With HSEsol, we obtain for K3AlF6 [Fm-3m] (-2% biaxial strain in the (001) plane) a calculated E_g of 8.62 eV.
With HSE06, we obtain for Cs2Cu2TiSe4 [P42/mcm] a calculated E_g of 2.25 eV.
With HSE06, we obtain for FeNi [I41/amd] a calculated E_g of 0.00 eV.
Calculations on Pb26CrSe27 [I4/mmm] with HSEsol yield a calculated E_g of 1.52 eV.
With HSE06, we obtain for KLaGeSe4 [P21] a calculated E_g of 2.52 eV.
Calculations on FrAgGeO3 [C2/m] with r²SCAN yield a calculated E_g of 2.18 eV.
Calculations on rock salt lutetium(III) nitride (at the r2SCAN geometry) with DD-r2SCANH with spin-orbit coupling yield a calculated E_g of 0.74 eV. As measured, it has a band gap of 1.55 eV (rock-salt).
With HSE06, we obtain for Mo3Se2S2 [P1] a calculated E_g of 0.00 eV.
With HSE06, we obtain for Cs2LiAlBr6 [Fm-3m] a calculated E_g of 3.60 eV.
Calculations on CoPdSb2 [P-3m1] with HSE06 yield a calculated E_g of 0.00 eV.
With vdW-DF-cx, we obtain for Sr4ZnCd [P4/nmm] a calculated E_g of 0.00 eV.
With r2SCANh, we obtain for Rb3Au3Bi2 [R-3m] a calculated E_g of 1.63 eV.
With HSE12, we obtain for V2CrCo9 [P4/mmm] a calculated E_g of 0.00 eV.
With HSE06, we obtain for RbAcPdO3 [C2/m] a calculated E_g of 1.92 eV.
Calculations on Ba3TmRu2O9 [P63/mmc] with r²SCAN (remark: 4f levels left out) yield a calculated E_g of 0.65 eV.
With LDA+SOC, we obtain for LiCd2InSe2S2 [Fmm2] a calculated E_g of 1.05 eV.
With HSE06, we obtain for Nb5Tl [Cmmm] a calculated E_g of 0.00 eV.
Calculations on BaRuInP [P4/nmm] with r2SCAN+rVV10 yield a calculated E_g of 0.00 eV.
With LDA, we obtain for cadmium carbodiimide [R-3m] (-0.75% [1-100] uniaxial strain) a calculated E_g of 2.14 eV.
With LDA, we obtain for Ga4Al3P3Sb4 [R3m] a calculated E_g of 0.00 eV.
Calculations on CrTe5 [P2/m] with r2SCAN+rVV10 yield a calculated E_g of 0.00 eV.
Calculations on ScTiPd4Al2 [P4/mmm] with HSE06 yield a calculated E_g of 0.00 eV.
With HSE06, we obtain for C30H32N2O2S2Si2 [P-1] a calculated E_g of 2.44 eV.
Calculations on In5AsSb4 (11-20) [R-3m] (6.3 Å thick film) with HSE06 yield a calculated E_g of 0.00 eV.
With evGW0@r2SCAN, we obtain for Rb2Si2Se5 [C2/c] (-3.6% equibiaxial strain in (001)) a calculated E_g of 4.31 eV.
With r²SCAN, we obtain for HfCo2Si2 [P4/nmm] a calculated E_g of 0.00 eV.
Calculations on ScPd3 [Fm-3m] with r2SCAN+rVV10 yield a calculated E_g of 0.00 eV.
With HSE06, we obtain for RhCu5 (10-10) [R32] (5.1 Å thick film) a calculated E_g of 0.00 eV.
Calculations on Rb2GaSb2 [Pnma] with r2SCAN+rVV10 yield a calculated E_g of 1.13 eV.
With r2SCAN+rVV10, we obtain for RuPtSb6 [C2/m] a calculated E_g of 0.00 eV.
With r2SCAN+rVV10, we obtain for Y2SiAt2 [R-3m] a calculated E_g of 0.25 eV.
Calculations on bismuth indate [Pnma] with HSE06 yield a calculated E_g of 3.66 eV.